Calculated properties

Formula & Space group & Case & Functional & Result & measured \\
\hline
4H-SiC & P6$_{3}$mc & defect pair of Ti substituting for Si and P substituting for C & HSE & trap level E$_{t}$ − E$_{v}$ (1+/0) 2.35 eV; donor ionization energy (1+/0) 0.79 eV & - \\
Zn2Sc2S5 & P-3m1 & - & r2SCAN+rVV10 & formation energy from the elements -1.54 eV per atom & - \\
orthorhombic langbeinite-type K$_{2}$Cd$_{2}$(SO$_{4}$)$_{3}$ & - & - & r2SCAN + spin-orbit coupling & spin splitting of the valence band 0.00 meV; conduction-band spin splitting 0.00 meV & - \\
Ag4 Ba1 Sr3 & Pm & - & r²SCAN & formation energy from the elements -0.28 eV per atom & - \\
Cs2 Nb1 S4 Tl1 & C2/m & - & r2SCAN+rVV10 & calculated band-gap energy 2.56 eV & - \\
corundum-type In$_{2}$O$_{3}$ & R$\bar{3}$c & - & r²SCAN & average linear thermal expansivity at T = 300 K 6.2 ppm/K; mean coefficient of linear thermal expansion from 300 to 1000 K 7.5 ppm/K; coefficient of thermal expansion at 300 K in the full quasiharmonic approximation 6.4 ppm/K; mode-averaged Grüneisen parameter ⟨γ⟩ at T = 300 K 1.22; isochoric temperature derivative of pressure at 300 K 3.2 MPa/K; ΔV$_{ZP}$/V$_{static}$ 0.65 % of volume & In2O3 (bixbyite, Ia-3): linear thermal expansion coefficient 6.7 10⁻⁶/K \\
Zr4FePd & P4/mcc & - & r2SCAN + spin-orbit coupling & orbital moment of Zr for a-axis magnetisation -0.003 μB; m$_{orb}$(Zr) for M ∥ b -0.004 μB; m$_{orb}$(Fe) for M ∥ b 0.039 μB & - \\
Ge1 La2 Pt3 & Pmm2 & - & r²SCAN & bulk modulus B$_{0}$ 108 GPa & - \\